First-principles data

compound	method	b(¹³C) at C1 [MHz]
NV⁻ centre with side-site Ge and back-site Sn in (+2, +0.8, 0)%-strained 3C-SiC	r2SCAN hyperfine tensor	24.6